Computed values

ZnSe (P63mc) was studied in HSE06, where its lattice thermal conductivity in its best direction at 300 K by the Boltzmann equation in HSE06 equals 15.55 W/(m K).
Within r2SCAN, the (112) facet of intermetallic SrPd$_{2}$Al$_{2}$ (P4/nmm, tetragonal) is found to have a surface energy of 1.02 J/m².
SrCa$_{2}$As$_{2}$ (strontium calcium arsenide) (P$\bar{3}$m1, trigonal) was studied in optB88-vdW, where its mean electron effective mass equals 0.68 electron masses.
Hf$_{4}$C$_{2}$SbTe (P$\bar{6}$m2, hexagonal) was studied in r2SCAN (remark: metallic, and in good metals electrons carry most of the heat), where its electronic thermal conductivity by Wiedemann Franz at 300 K equals 27 W/(m K), its bulk over shear modulus equals 1.79, its longitudinal sound speed equals 4.77 km/s, its transverse sound speed equals 2.70 km/s, its mean sound speed equals 3.00 km/s, its Debye temperature equals 345 K and its minimum lattice thermal conductivity equals 0.84 W/(m K).
tricopper arsenide (Cu$_{3}$As) (Pm$\bar{3}$m, cubic) was studied in PET-OMAD-S (machine-learned potential), where its highest zone-centre vibration of the computed cell equals 353.0 cm⁻¹.
Within r2SCAN, Hf$_{2}$N$_{2}$S (P$\bar{3}$m1, trigonal) is found to have a vibrational free energy (50 K) of 62 meV/atom, a vibrational free energy (100 K) of 60 meV/atom, a vibrational free energy (200 K) of 49 meV/atom, a vibrational free energy (298 K) of 30 meV/atom, a vibrational free energy (600 K) of -65 meV/atom and a vibrational free energy (1000 K) of -247 meV/atom.
Within HSE06, intermetallic V$_{2}$Pb (I4/mmm, tetragonal) is found to have a formation energy of 0.19 eV per atom.
Within PBEsol, In$_{3}$Al$_{4}$P$_{4}$Sb$_{3}$ (R3m, rhombohedral) is found to have a formation energy of -0.18 eV per atom.
NiIr$_{3}$O$_{6}$ (nickel iridium oxide) (P2/m, monoclinic) was studied in r2SCAN+U, where its nearest neighbours (Ir–O) equals 1.86 Å and its nearest neighbours (Ni–O) equals 2.12 Å.
Within r2SCAN+U, K$_{2}$CuPu$_{3}$O$_{12}$ (potassium copper plutonium oxide) (P$\bar{1}$, triclinic) is found to have a computed least direct gap of 0.88 eV and a computed band gap with spin-orbit coupling of 0.83 eV.
Within r2SCAN, the (101) facet of scheelite calcium tungstate (CaO-terminated, with O beneath, from the bulk band edges) is found to have a surface ionization energy of 6.42 eV.
phenacite-type lithium molybdate was studied in SCAN, where its lattice constant a equals 14.280 Å and its lattice constant c equals 9.520 Å. When it is measured, a = 14.24 Å.
Fe$_{3}$Sb$_{2}$O$_{4}$Br$_{4}$ (Cmce, orthorhombic) was studied in r2SCAN+rVV10, where its largest atomic moment equals 3.20 μB, its magnetisation equals 0.00 T and its lead of parallel spins over the best other order equals -8 meV per magnetic atom.
Within r2SCAN, Sr3ScIrO6 (R-3c) (at 300 K) is found to have a lattice thermal conductivity within one 100 nm grain (a) of 3.6 W/(m K), a lattice thermal conductivity within one 100 nm grain (b) of 3.6 W/(m K) and a lattice thermal conductivity within one 100 nm grain (c) of 6.7 W/(m K).
La$_{2}$LuZr$_{4}$S$_{10}$ (lanthanum lutetium zirconium sulfide) (C2/m, monoclinic) was studied in r2SCAN, where its formation energy equals -2.11 eV per atom.
cubic NaBr (100) on top of tetragonal Ca$_{4}$Bi$_{2}$O (001) was studied in r2SCAN+rVV10, where its work of separation equals 0.304 J/m², its shortest distance across equals 3.09 Å and its interface dipole equals -0.705 eV.
Holes in the valence band of ScSnSe$_{3}$ (scandium tin selenide) (Cmc2$_{1}$, orthorhombic) was studied in r2SCAN + spin-orbit coupling (remark: The undoped crystal's own electrons and holes change the coefficient by 10 μV/K or more up to 10²¹ per cm³ at 300 K, up to 10²¹ at 600 K and up to 10²¹ at 900 K, and the second set's often at heavier doping and lower temperature too. Those values, of which some even have their sign reversed, hang on the overlap, and on giving electrons and holes the same relaxation time. r2SCAN can close a real gap. HSE06 gives these bands no gap), where its Seebeck coefficient at 900 K (doping 1e+18 per cm³) equals 1 μV/K, its Seebeck coefficient at 900 K (doping 1e+19 per cm³) equals 1 μV/K, its Seebeck coefficient at 900 K (doping 1e+20 per cm³) equals 1 μV/K and its Seebeck coefficient at 900 K (doping 1e+21 per cm³) equals -5 μV/K.
NaAg$_{2}$PS$_{4}$ (I$\bar{4}$2m, tetragonal) was studied in r2SCAN, where its energy above hull equals 0.0 meV/atom, its cohesive energy equals 3.28 eV/atom and its density equals 3.68 g/cm³.
CrVS$_{3}$ (chromium vanadium sulfide) (R$\bar{3}$, rhombohedral) was studied in r2SCAN, where its mean Bader charge (Cr) equals 1.39 e, its mean Bader charge (V) equals 1.54 e and its mean Bader charge (S) equals -0.98 e.
Within r2SCAN, intermetallic In$_{3}$Ga$_{2}$Sn$_{3}$ (Immm, orthorhombic) is found to have an interband ε2 (3 eV) of 5.9 and an interband ε2 (5 eV) of 1.3.
Within r2SCAN+U, ScGeMoO$_{6}$ (P4$_{2}$nm, tetragonal) is found to have a Neel temperature of 16 K, a mean field temperature of 24 K, a Curie Weiss temperature of -27 K, a magnon bandwidth of 14 meV, a fastest magnon speed of 9.0 km/s and a slowest magnon speed of 4.0 km/s.
Within r2SCAN+rVV10 shifted to the HSE06 gap, C12H12Cl3FN4O3S (P1) is found to have an onset of direct absorption at 1 per μm of 4.40 eV, a computed onset above band gap of 0.05 eV, an onset of direct absorption at 10 per μm of 4.45 eV, a direct absorption at 589 nm of 0.00 per μm and an efficiency of an ideal solar cell 0.5 μm thick by direct absorption of 0.0 %.
Cd4S2SeTe (I-4) was studied in PET-MAD-S 1.6 (machine-learned potential), where its elastic constant C44 equals 21.88 GPa, its Poisson's ratio (Hill average) equals 0.368, its longitudinal speed of sound in a polycrystal equals 3.643 km/s, its transverse speed of sound in a polycrystal equals 1.667 km/s and its elastic Debye temperature equals 183.2 K.
intermetallic Ni$_{3}$Rh$_{3}$Pt$_{2}$ (Pmmm, orthorhombic) was studied in r2SCAN, where its site moments (Pt) equals 0.40 μB.